Calculations on IrRu [P-3m1] with r2SCAN+SOC yield a cell volume per atom of 13.9 Å^3/atom.
With r2SCAN, we obtain for SrCaPdSi3 [Fmmm] an unscreened Drude plasma frequency ħω_p of 3.05 eV, a smallest eigenvalue of the unscreened plasma frequency tensor of 1.87 eV, a ħω of the lowest plasmon of 13.60 eV, a solar absorptance α_s (opaque) of 56 %, a luminous transmittance of a 10 nm thick film of 39 % and a width of the energy range where the principal components of Re ε differ in sign of 0.05 eV.
Calculations on positive charge carriers (holes) in Ba2SrO3 [Immm] with HSE06 with spin–orbit coupling yield a peak relaxation-time-normalized power factor at room temperature of 39 ×10¹⁰ W/(m K² s), a peak relaxation-time-normalized power factor at 600 K of 64 ×10¹⁰ W/(m K² s) and a peak relaxation-time-normalized power factor at 900 K of 85 ×10¹⁰ W/(m K² s).
With r2SCAN, we obtain for La2MgCoAl [P4/mmm] an interband part of Im ε(ω) at a photon energy of 3 eV of 9.2 and an interband part of Im ε(ω) at a photon energy of 5 eV of 5.2.
With r2SCAN+rVV10, we obtain for Hg3MoO4 [P2/c] a cell volume per atom of 17.2 Å^3/atom.
Calculations on Fm-3m strontium sulfide (100) on a Cmc2_1 aluminum tetraoxycarbide (010) substrate with r2SCAN+rVV10 yield a W_sep of 0.510 J/m², a minimum atom–atom distance between film and substrate of 2.24 Å and an interface dipole potential of -1.27 eV.
Calculations on a vacancy on the germanium sublattice in La3CuGeS7 [P6_3] (under the most favorable growth conditions for the defect) with r2SCAN with HSE06 band edges yield a formation energy for E_F in the middle of the band gap of 2.11 eV.
With HSE06, we obtain for indium on the selenium site in SrIn2Se4 [Fddd] (Wyck. 32h, x/a = 0.02, y/b = 0.25, z/c = 0.59) (remark: further charges may be stable) an ε(3+/+) − E_v of 0.76 eV, an E_c − ε(3+/+) of 1.79 eV, an ε(+/0) − E_v of 1.93 eV, an E_c − ε(+/0) of 0.62 eV, an ε(0/-) − E_v of 2.14 eV and an E_c − ε(0/-) of 0.41 eV.
Calculations on La3Co2Sn7 [Cmmm] with r2SCAN yield an avg. spin mag. moment per Co (own + induced) of 0.71 μ_B.
Calculations on Fe5Pt6Cu [Cmmm] with r2SCAN with spin–orbit coupling yield a spin-only saturation magnetization μ₀M_s of 1.31 T.
With vdW-DF2, we obtain for Li substituting for Zn (next to 4 Se) in HgZnSeTe [P-4m2] (1 in 8) a theoretical energy separation between the highest filled and lowest empty states of 0.000 eV.
With HISS+SOC, we obtain for BeCd3S2Te2 [Fmm2] a theoretical band gap of 1.80 eV.